Compound; Symmetry; Method; First-neighbor distance r(Ti–Rh) [Å]; First-neighbor distance r(Zr–Rh) [Å]
ordered Zr0.5Ti0.5Rh; P4/mmm; r²SCAN; 2.62; 2.93